Computed values

DFT (r2SCAN) predicts that intermetallic LiZrAu$_{2}$Sn$_{2}$ (I-42d, #122) has a total magnetization of 0.00 μB per formula unit.

AM05 gives double perovskite Ba$_{2}$NiMoO$_{6}$ (remark: other calculations of this phase find no net moment) a total magnetic moment of 2.0 μB/formula unit.

DFT (PBE) predicts that YBi$_{2}$O$_{4}$Br (P4/mmm, #123) has a total magnetic moment of 0.00 μB per formula unit.

DFT (PBE) gives Ba$_{4}$Cd$_{3}$Mn$_{2}$As$_{6}$ (barium cadmium manganese arsenide) (Cmcm, #63) a magnetic moment per formula unit of 0.12 μB.

DFT (r2SCAN) gives Ba$_{4}$YBi$_{2}$TaO$_{12}$ (P2/m, #10) a total magnetic moment of 0.00 μB per formula unit.

r2SCAN+rVV10 predicts that In$_{2}$Mo$_{2}$N$_{3}$ (indium molybdenum nitride) (P-6m2, #187) has a net magnetic moment of 0.00 μB/formula unit.

DFT (r2SCAN) predicts that HfZrN$_{2}$ (hafnium zirconium nitride) (R-3m, #166) has a total magnetic moment of 0.00 μB per formula unit.

DFT (PBEsol) predicts that intermetallic Zr$_{3}$Ir$_{6}$Fe$_{2}$Co (C2/m, #12) (remark: another spin order may be lower) has a total magnetic moment per formula unit of 3.81 Bohr magnetons.

r2SCAN+D4 gives GaTeI (Pnnm, #58) a total magnetic moment of 0.00 μB per formula unit.

DFT (LDA) gives intermetallic Mg$_{2}$Ag$_{5}$Al (Pbam, #55) a total spin moment per formula unit of 0.00 μB.

DFT (r2SCAN) gives Sc$_{2}$Be$_{2}$C$_{2}$O (R-3m, #166) a total magnetic moment of 0.00 μB per formula unit.

r2SCAN+U gives Cu$_{2}$InIrO$_{6}$ (copper indium iridium oxide) (C2/c, #15) a net moment of 0.00 μB/formula unit.